When the vanadium 2p core state in zirconium vanadium oxide (ZrVO4) (space group P2/c) (reference: vanadium, in space group 229) is calculated with r²SCAN, the initial state part of the shift is 1.74 eV.